With r2SCAN, we obtain for intermetallic Sc4RhGa12 (Im-3m) a plasma frequency of 3.94 eV, a √⟨v_F²⟩ of 6.39 ×10⁵ m/s and a ρλ of 21.5 ×10⁻¹⁶ Ω m².

With HSE06, we obtain for lanthanum bismuth chloride (La4BiCl5) (C2/m) a size of the largest magnetic moment inside any lanthanum atomic sphere of 0.21 Bohr magnetons.

Calculations on zirconium cobalt arsenide (Zr2Co12As7) (P-6) with r2SCAN yield a magnetization of 0.48 T and a spin polarization at the Fermi level of 71 %.

With r2SCAN, we obtain for HfGe (Pnma) an unscreened plasma energy of the conduction electrons of 2.66 eV, a smallest eigenvalue of the unscreened plasma frequency tensor of 2.53 eV, a first (lowest) plasmon energy of 18.79 eV, an opaque-surface solar absorptance α_sol of 45 %, a daylight transmittance of a 10 nm film of 25 % and a spectral width of the indefinite-permittivity range of 0.00 eV.

Calculations on C6H20N4Si (P-1) with r²SCAN+rVV10 yield a zz component of the Si electric-field-gradient tensor in its principal axis system of -2.27 ×10²¹ V/m² and a Si-site field-gradient asymmetry parameter of 0.29.

With r²SCAN+rVV10, we obtain for rubidium telluride (Rb2Te) (P6_3/mmc) an energy separation between the two highest valence bands of 0.46 eV.

Calculations on intermetallic NbRu7 (Fm-3m) with GFN1-xTB (tight binding) yield a cell volume per atom of 14.3 A^3/atom.

Calculations on C2H16N4O18P2U2 (P-1) with r²SCAN+rVV10 yield an E_hull of 290 meV per atom, an energy of cohesion of 4.52 eV per atom, a density of 3.43 g cm⁻³ and a formation energy per atom including spin-orbit coupling of -1.289 eV per atom.

Calculations on rubidium rhenium oxide (Rb2ReO4) (C2/m) with r2SCAN yield an E_hull of 23 meV per atom, an energy of cohesion of 4.84 eV per atom, a density of 4.90 g cm⁻³ and a formation energy per atom including spin-orbit coupling of -1.916 eV per atom.

Calculations on Cr2Fe3Al3 (Immm) with r2SCAN yield a cell volume per atom of 12.3 A^3/atom.

With r2SCAN, we obtain for intermetallic Ti2IrZn2 (Cmmm) a Ti-projected spin moment magnitude from a calculation with spin-orbit coupling of 0.57 Bohr magnetons.

Calculations on the (0 1 0) surface of barium magnesium manganese fluoride (BaMgMnF7) (P2_1/c) (F termination above F (out of 3 F), 2 F (out of 3 F) and Mg, from the bulk band edges) with r²SCAN+U yield a surface EA of 6.42 eV.

With r2SCAN, we obtain for intermetallic V5Mo4Pd (P4/mmm) a magnetic moment on the palladium atom of 0.11 Bohr magnetons.

Calculations on scandium aluminum selenide (ScAlSe3) (Ama2) with r²SCAN + spin-orbit coupling yield an undoped a-axis Seebeck coefficient at 900 K of 135 uV/K, an undoped b-axis Seebeck coefficient at 900 K of 1027 uV/K and an undoped thermopower at 900 K with ∇T along c of 154 uV/K.

With r²SCAN+U, we obtain for nickel gold aluminum oxide (NiAu2AlO6) (C2/c) a largest sphere-integrated spin magnetisation of 0.99 Bohr magnetons.

With optB88-vdW, we obtain for silver zinc aluminum sulfide (AgZn2AlS4) (I-42m) (remark: doubtful: it includes the strain energy of another functional's geometry) an E_f of -0.94 eV per atom.